Computed values

Crystal	Symmetry	Method	Plasma frequency ωp [eV]	Root-mean-square Fermi velocity [×10⁵ m/s]	Product of electrical resistivity ρ and carrier mean free path λ [×10⁻¹⁶ Ω m²]	Lowest free-carrier plasma energy [eV]	ωp,max [eV]	Product of resistivity and electron mean free path along the most favourable axis [×10⁻¹⁶ Ω m²]
Ag-Ga-Bi compound Ag2Ga2Bi	P4/mbm	DFT (r2SCAN)	6.50	9.35	11.5	6.05	7.31	9.64
Mg-Pd-Cu compound MgPd8Cu2	C2/m	DFT (r2SCAN)	3.93	2.83	13.0	3.18	4.33	11.1